Computed values

| formula | symmetry | functional | remark | result |
|---|---|---|---|---|
| WMoSi4 | P4/mmm | r2SCAN | - | volumetric mass density 8.11 g/cm3; energy relative to competing phases 0 meV/atom; cohesion energy 5.77 eV atom⁻¹; Fermi-level density of states 0.07 per eV per atom |
| Th3P4-type Th<sub>3</sub>As<sub>4</sub> | - | r2SCAN+rVV10 | - | volumetric mass density 9.47 g/cm3; energy relative to competing phases -120 meV/atom; cohesion energy 6.04 eV atom⁻¹ |
| amorphous In82Mg18 oxide | - | r2SCAN+rVV10 | a learned potential made the glass | gravimetric density 6.424 g/cm3; E 112 GPa; mean cation coordination number 5.47; average bond length 2.140 angstrom; formation energy E<sub>f</sub> -1.94 eV atom⁻¹ |
| monoclinic Mg₇Hg₇ZnTcSe₈S₈ | Pm | r2SCAN+rVV10 | - | volumetric mass density 5.44 g/cm3; cohesion energy 3.03 eV atom⁻¹; Fermi-level density of states 0.022 per eV per atom |
| germanium(II) iodide | #194 | r2SCAN+D4 | - | volumetric mass density 5.00 g/cm3; energy relative to competing phases 130 meV/atom |
| YTaGe | #129 | PBEsol | - | volumetric mass density 9.24 g/cm3; energy relative to competing phases 0 meV/atom; Fermi-level density of states 0.55 per eV per atom |
| KBaP<sub>3</sub>O<sub>9</sub> | #2 | r2SCAN+rVV10 | - | volumetric mass density 3.29 g/cm3; energy relative to competing phases 19 meV/atom; cohesion energy 5.48 eV atom⁻¹ |
| AgScO<sub>2</sub> | #33 | r2SCAN | - | volumetric mass density 5.00 g/cm3; energy relative to competing phases 243 meV/atom; cohesion energy 5.39 eV atom⁻¹ |